Computed values

r2SCAN+rVV10 run on Cs2TcI6 (Fm-3m) finished: average electron effective mass = 1.50 mₑ
GLLB-SC run on CdZn2HgSe4 (I-4) finished: hole eff. mass (directional harmonic avg.) = 0.182 mₑ
r2SCAN+U run on Ca2V3O8 (C2/m), 300 K finished: a-axis κ_ph within one 100 nm crystallite = 3.6 W/m-K, κ_L along b in a single 100 nm grain = 4.2 W/m-K, c-axis lattice thermal conductivity of a single 100 nm grain = 4.6 W/m-K
DFT (PBEsol) run on CoNiPd4Si3 (Amm2) finished: density = 8.93 g/cm³, formation energy with respect to competing phases = 103 meV atom⁻¹, DOS at E_F = 0.54 per eV per atom
OFR2 run on Mo2IrO6 (P-3m1), at p = 10 GPa (remark: not the ground state) finished: density of electronic states g(E) within roughly 0.2 eV on either side of the Fermi level = 0.249 states/eV per atom, spin polarisation in the vicinity of the Fermi level = -35.46 %, largest local spin magnetic moment μ_spin = 1.696 μ_B
r2SCAN+U shifted to the HSE06 gap run on Rb2KMn2F7 (I4/mmm) finished: photon energy at which the direct absorption coefficient reaches 1 μm⁻¹ = 6.66 eV, calculated absorption onset relative to the band gap = 1.64 eV, photon energy at which the direct absorption coefficient reaches 10 μm⁻¹ = 7.70 eV, α_dir(589 nm) = 0.00 per μm, ideal solar cell efficiency for a 0.5 μm thick absorber with direct absorption only = 0.0 %
r2SCAN+rVV10 run on Rb2AgH3 (Fmmm) finished: formation energy relative to the convex hull = 57 meV atom⁻¹, cohesive energy per atom = 2.10 eV/atom, density = 3.03 g/cm³
r2SCAN meta-GGA run on LaCoNi (P-6m2) finished: principal EFG component V_zz at the La site = -7.51 ×10²¹ V/m², asymmetry parameter η of the La EFG tensor = 0.22, abs(C_Q) for La = 37.4 MHz, highest nuclear quadrupole resonance frequency of lanthanum = 7.97 MHz, principal EFG component V_zz at the Co site = 1.03 ×10²¹ V/m², asymmetry parameter η of the Co EFG tensor = 0.68